Calculated properties

Formula	Symmetry	Theory	Result
Mg3Y3RhSi2	P-62m, #189	r2SCAN	unit cell volume (9 atoms) 191.2 Å³
CaV2As2O10	Fdd2, #43	PBE+U	volume of the unit cell (120 atoms) 1508 Å³
LiPdZn	Cmmm, #65	r2SCAN	unit cell volume 166.3 Å³; number of formula units Z 4; volume per atom 13.86 Å³
CaPdGa2Al	Imm2	r2SCAN	unit cell volume (10 atoms) 191.5 Å³; volume per atom 19.15 Å³